{"compound": "Hg2Cd3Te5", "space_group": "R3m", "method": "r²SCAN", "calculated direct band gap [eV]": 0.280}
{"compound": "Cr1 Rh1 V1", "space_group": "P4/nmm, no. 129", "method": "r²SCAN", "volume [Å^3/atom]": 13.3}
{"compound": "Be1 Cu2 Ge1 S4", "space_group": "I-42m, no. 121", "system": "neutral germanium monovacancy (V_Ge), Ge-rich regime", "method": "r²SCAN", "energy of formation with atoms fixed at their unrelaxed positions [eV]": 3.61}
{"compound": "amorphous Si50B45P5 oxide", "method": "r²SCAN+rVV10", "remark": "a learned potential made the glass; the cells have voids", "longitudinal wave velocity [km s⁻¹]": 4.76, "transverse sound speed cT [km s⁻¹]": 2.78}
{"compound": "Ba1 Mo1 O3", "space_group": "P6_3/mmc, no. 194", "system": "substitutional antimony impurity at the molybdenum site (Sb_Mo), sublattice concentration 1/8", "method": "r²SCAN", "cell parameter a [Å]": 5.856, "c-axis lattice parameter [Å]": 9.454, "average distance from the dopant site to its 6 nearest neighbors [Å]": 1.995, "relative variation of the volume per atom [%]": 1.749}
{"compound": "As1 Ca2 Mn1 O6", "space_group": "P2_1/m, no. 11", "method": "r²SCAN+U shifted to the HSE06 gap", "direct absorption onset at α = 1 μm⁻¹ [eV]": 3.13, "calculated absorption onset relative to the band gap [eV]": 0.29, "direct absorption onset at α = 10 μm⁻¹ [eV]": 3.94, "direct absorption coefficient at 589 nm [per μm]": 0.00, "ideal solar cell efficiency η (thickness L = 0.5 μm, direct absorption) [%]": 2.8}
{"compound": "HZO", "space_group": "Pc, no. 7", "system": "titanium–magnesium complex (Ti_Hf–Mg_Hf), alloy in an ordered configuration", "method": "HSE", "remark": "the host may rearrange around Mg_Hf–Ti_Hf(+1); the host may rearrange around Mg_Hf(+1); a lower state of Mg_Hf(+1) may be missing", "pairing energy for (Mg_Hf-Ti_Hf)⁺ from Mg_Hf⁺ + Ti_Hf⁰ (energy released on pairing) [eV]": 0.36}
{"compound": "ZnInON", "space_group": "Pca21", "method": "r²SCAN+rVV10", "volume [Å^3/atom]": 13.6}